Computed values

When PtO2 (space group C2/m) is calculated with r2SCAN meta-GGA, the cell volume is 201.1 Å³ and the number of formula units Z is 6.
We ran r2SCAN meta-GGA on Ba2TiPoO6 (space group #225) and found that its cell volume (40 atoms) is 591.2 Å³.
We ran r2SCAN+U on copper chromate (space group #63) and found that its cell volume is 278.9 Å³, its number of formula units Z is 4 and its volume per atom is 11.62 Å³.
We ran r2SCAN meta-GGA on LiGe3SbTe5 (space group #160) and found that its cell volume (hexagonal axes) is 842.4 Å³ and its number of atoms in the cell is 30.
We ran vdW-DF2 on PbMgSSe (space group C2/m) and found that its cell volume (Z = 4) is 408.3 Å³.
We ran r2SCAN meta-GGA on Cs3TlF6 (space group #139) and found that its cell volume is 488.6 Å³ and its number of atoms in the cell is 20.
When BaCdI4 (space group #88) is calculated with r2SCAN+rVV10, the cell volume is 1019 Å³, the number of formula units Z is 4 and the volume per atom is 42.47 Å³.
When LiBaAs2 (space group Pnma) is calculated with r2SCAN+rVV10, the cell volume (16 atoms) is 398.2 Å³.